Calculated properties

Crystal  Space group  Case  Functional  Remark  Result
ZnGeP₂  #115  temperature: 600 K  DFT (r2SCAN)  -  lattice thermal conductivity within one 100 nm grain (a) 11 W/(m K); lattice thermal conductivity within one 100 nm grain (b) 11 W/(m K); lattice thermal conductivity within one 100 nm grain (c) 8.2 W/(m K)
ordered Cd₀.₅Hg₀.₅S  #5  +1.2% equibiaxial strain in (010)  DFT-PBEsol  -  lowest optical phonon at the zone centre (negative if imaginary) 30.81 cm⁻¹
Fm3̄m CaF₂(110)/P4̄m2 CdZnTe₂(100) [zincblende (110)] junction  -  -  r2SCAN+rVV10  -  work of separation 0.269 J/m²; shortest distance across 2.26 Å; interface dipole -1.28 eV
GaIn₂Zn₂Ge  #2  P1̄ chemical order, 67% hetero-pairs  r2SCAN+SOC  -  calculated band gap 0.00 eV
Sn₂Au₂Pd  #15  -  DFT (r2SCAN)  -  electrons per atom (filled shells, Sn 5p) 2.5; band centre from the Fermi level (filled shells, Sn 5p) -3.71 eV
TiPdNiAl  F-43m  -  DFT (LDA)  -  density of states within about 0.2 eV of the Fermi level 0.852 states/eV per atom; mean Fermi velocity 3.037 10⁵ m/s; shear modulus (Hill average) 46.18 GPa; Young's modulus (Hill average) 128.1 GPa; elastic constant C11 216.3 GPa; elastic constant C12 175.9 GPa
CrMoW₂N₄  #189  -  vdW-DF2  -  net magnetic moment 0.01 μB/atom
Pb₄Au₃SrBaAs  #25  -  hybrid DFT (HSE06)  -  formation energy -0.41 eV/atom
AlScBi₂O₆  #14  -  r2SCAN+SOC  -  valence spin splitting 0.00 meV; valence spin splitting coefficient α 0.00 eV Å; conduction spin splitting 0.00 meV; conduction spin splitting coefficient α 0.00 eV Å
3R-ZrCl₂  #160  temperature: 300 K  r2SCAN+rVV10  -  frequency below which heat is carried (50%) 90 cm-1; frequency below which heat is carried (90%) 146 cm-1
Sm₃SbO₇  #63  -  DFT (r2SCAN)  -  rms displacement at 298 K (Sm, a) 0.096 Å; rms displacement at 298 K (Sm, b) 0.067 Å; rms displacement at 298 K (Sm, c) 0.064 Å; rms displacement at 298 K (Sb, a) 0.054 Å; rms displacement at 298 K (Sb, b) 0.051 Å; rms displacement at 298 K (Sb, c) 0.049 Å
ordered CdTe₀.₈₇₅Se₀.₁₂₅  #216  vacancy on the Se sublattice (V_Se), in the growth limit that most favours this defect  r2SCAN+rVV10 with HSE06 band edges  further charges may be stable  formation energy with Fermi level at valence band top (charge +2) 0.04 eV; formation energy with Fermi level at valence band top (charge 0) 1.71 eV
RbSCl₃  #2  -  r2SCAN+SOC  -  valence spin splitting 0.00 meV; valence spin splitting coefficient α 0.00 eV Å; conduction spin splitting 0.00 meV; conduction spin splitting coefficient α 0.00 eV Å
CuCoSc₂  #123  -  DFT (r2SCAN)  -  shear modulus 51.2 GPa; Young's modulus 130 GPa; Poisson ratio 0.27; density 5.39 g/cm³; hydrostatic bulk modulus 94.0 GPa; universal anisotropy index 0.04
CuLiSr₂P₂  #25  periodic 1/1 multilayer  hybrid DFT (HSE06)  -  bulk modulus 55 GPa
SnZnSc₄N₂  #187  -  DFT (r2SCAN)  -  field gradient Vzz (N) 0.18 ×10²¹ V/m²; field gradient's asymmetry (N) 0.00; quadrupole coupling size (N) 0.088 MHz; highest NQR line (N) 0.066 MHz